DFT results

Ag4PdNiSn2 intermetallic in Pm, No. 6
functional: PBEsol
cell volume V (Z = 1): 133.3 Å³

Br3 F1 H2 In2 in P3m1, No. 156
functional: rev-vdW-DF2
cell volume V (Z = 1): 149.3 Å³
volume per atom: 18.66 Å³